First-principles data

At the r²SCAN+rVV10 level, monoclinic Sc₅Te₆ (C2/m) shows a reflectivity (450 nm) of 30 %, a reflectivity (550 nm) of 28 %, a reflectivity (633 nm) of 25 % and a reflectivity (650 nm) of 24 %.

At the r2SCAN level, tetragonal GaCuFe₂ (I4/mmm) shows a reflectivity (450 nm) of 50 %, a reflectivity (550 nm) of 56 %, a reflectivity (633 nm) of 60 % and a reflectivity (650 nm) of 61 %.

According to r2SCAN, filled skutterudite Ru₄TbP₁₂ has a reflectivity (450 nm) of 43 %, a reflectivity (550 nm) of 44 %, a reflectivity (633 nm) of 45 % and a reflectivity (650 nm) of 45 %.

According to r2SCAN, orthorhombic Pt₂NiCo (Pmmm) has a reflectivity (450 nm) of 66 %, a reflectivity (550 nm) of 68 %, a reflectivity (633 nm) of 67 % and a reflectivity (650 nm) of 67 %.

According to r2SCAN, orthorhombic Al₈Ir₂V (Immm) has a reflectivity (450 nm) of 47 %, a reflectivity (550 nm) of 45 %, a reflectivity (633 nm) of 47 % and a reflectivity (650 nm) of 48 %.

According to r²SCAN+rVV10, tetragonal SnZn₂CuSe₄ (I4̄2m) has a reflectivity (450 nm) of 27 %, a reflectivity (550 nm) of 23 %, a reflectivity (633 nm) of 26 % and a reflectivity (650 nm) of 27 %.

At the r2SCAN level, Y2Zr3Ir2 (C2/m) shows a reflectivity (450 nm) of 47 %, a reflectivity (550 nm) of 52 %, a reflectivity (633 nm) of 53 % and a reflectivity (650 nm) of 53 %.

At the r2SCAN level, monoclinic Cu₂Pd₂Nb (C2/m) shows a reflectivity (450 nm) of 54 %, a reflectivity (550 nm) of 53 %, a reflectivity (633 nm) of 57 % and a reflectivity (650 nm) of 57 %.

According to r2SCAN, monoclinic Mg₇La₃Ge₄ (C2/m) has a reflectivity (450 nm) of 53 %, a reflectivity (550 nm) of 53 %, a reflectivity (633 nm) of 54 % and a reflectivity (650 nm) of 54 %.

According to r2SCAN, cubic Ti₄C₃N (Pm3̄m) has a reflectivity (450 nm) of 46 %, a reflectivity (550 nm) of 40 %, a reflectivity (633 nm) of 39 % and a reflectivity (650 nm) of 39 %.

According to r2SCAN, tetragonal AlPt₇Ca₂As₃ (I4̄m2) has a reflectivity (450 nm) of 48 %, a reflectivity (550 nm) of 55 %, a reflectivity (633 nm) of 58 % and a reflectivity (650 nm) of 58 %.

According to r2SCAN, rhombohedral ZnSbF₆ (R3̄) has a reflectivity (450 nm) of 5 %, a reflectivity (550 nm) of 3 %, a reflectivity (633 nm) of 2 % and a reflectivity (650 nm) of 1 %.